- In₄AlGa₃N₇P in Pm: PET-MAD-S 1.6 (machine-learned potential) unit-cell volume 226.6 Å³, number of atoms in the cell 16, volume per atom 14.16 Å³
- wurtzite GaBi: HSE06+D3 unit-cell volume (Z = 2) 121.6 Å³, volume per atom 30.40 Å³
- YSiTe₃ in P-1: r2SCAN unit-cell volume (Z = 2) 355.8 Å³
- monoclinic Li₂SnO₃: r2SCANh unit-cell volume 471.8 Å³, number of atoms in the cell 48
- Ca₈Y₇Bi₈TiSe₃₂ in C2/m: HSEsol unit-cell volume (112 atoms) 3134 Å³, volume per atom 27.98 Å³
- VW in Pm-3m: r2SCAN unit-cell volume 28.83 Å³, number of formula units Z 1, volume per atom 14.41 Å³
- InGaZnO₄ in R3m: PET-OMAD-S (machine-learned potential) unit-cell volume (hexagonal axes, Z = 3) 245.7 Å³
- Cs₂TeBr₃Cl₃ in Cm: HSE06 unit-cell volume (18 atoms) 668.4 Å³
- AcNiAl in P2₁3: r2SCAN unit-cell volume 280.8 Å³, number of atoms in the cell 12, volume per atom 23.40 Å³
- YNbO₄ in I4₁/amd: PBEsol unit-cell volume 344.6 Å³, number of atoms in the cell 24, volume per atom 14.36 Å³
- Mn3Cu in Pm-3m: optB86b-vdW unit-cell volume 43.05 Å³, number of atoms in the cell 4
- SrLaY₂NiBi₃S in R3m: r2SCAN+rVV10 unit-cell volume (hexagonal axes, 27 atoms) 770.9 Å³
- Hf₃ZrN₂ in C2/m: r2SCAN unit-cell volume 377.5 Å³, number of atoms in the cell 24
- NbAs in I4₁md: SevenNet-0 (machine-learned potential) unit-cell volume 143.9 Å³, number of formula units Z 4, volume per atom 17.99 Å³
- rock-salt TiC: optB86b-vdW unit-cell volume (8 atoms) 80.62 Å³, volume per atom 10.08 Å³
- Al₉Sb₇Te₃ in Cm: r2SCAN+rVV10 unit-cell volume (76 atoms) 2377 Å³
- Y3ZrIr4 in P4/mmm: r2SCAN unit-cell volume 155.7 Å³, number of formula units Z 1
- CdHfO₃ in R-3: SevenNet-0 (machine-learned potential) unit-cell volume (hexagonal axes) 407.0 Å³, number of formula units Z 6
- Zn₂CdHgS₄ in P-42m: Stillinger-Weber (force field) unit-cell volume 177.9 Å³, number of formula units Z 1
- Y4Si3Ge5 in C2: PET-OMAD-S (machine-learned potential) unit-cell volume (24 atoms) 485.3 Å³
- Ag2ZnBr2I2 in P1: GFN1-xTB (tight binding) unit-cell volume (Z = 1) 236.4 Å³, volume per atom 33.77 Å³
- SbI₃Br₂Cl₆ in P-1: CHGNet 0.3.0+D3(BJ) (machine-learned potential) unit-cell volume 403.2 Å³, number of formula units Z 1, volume per atom 33.60 Å³
- ZrTiS₄ in P2/c: r2SCAN unit-cell volume (12 atoms) 265.6 Å³
- HfGe in Fm-3m: PBEsol unit-cell volume (8 atoms) 154.4 Å³